First-principles data

HfSeS (P21/m) | r²SCAN+rVV10 | unit-cell volume (Z = 2) 143.8 Å³
Mg3PSb (Cmme) | PBEsol | unit-cell volume (Z = 4) 486.0 Å³ | volume per atom 24.30 Å³
ZnAu3Sc2 (P-3m1) | LDA | unit-cell volume 102.6 Å³ | number of atoms in the cell 6 | volume per atom 17.10 Å³
IrCr3 (Pm-3m) | LDA | unit-cell volume 47.26 Å³ | number of formula units Z 1
ThNa2Cl6 (P-31m) | r²SCAN+rVV10 | unit-cell volume 246.0 Å³ | number of formula units Z 1
Bi2I4O13 (P212121) | vdW-DF3-opt2 | unit-cell volume 1176 Å³ | number of atoms in the cell 76
CdSiN2 (I-42d) | LDA | unit-cell volume (16 atoms) 182.5 Å³ | volume per atom 11.41 Å³
In2KS3 (P-3m1) | r²SCAN+rVV10 | unit-cell volume 138.2 Å³ | number of atoms in the cell 6